Calculated properties

BaSrMgAsP (Cmc21), absolute temperature 600 K
functional: r²SCAN+rVV10
median mean free path of heat carriers: 18 nm
median vg of heat-carrying phonons: 2.2 km/s
median relaxation time of heat-carrying phonons: 7.9 ps

Ge(SeO3)2 (P21/c), absolute temperature 300 K
functional: r2SCAN
median mean free path of heat carriers: 62 nm
median vg of heat-carrying phonons: 2.8 km/s
median relaxation time of heat-carrying phonons: 20 ps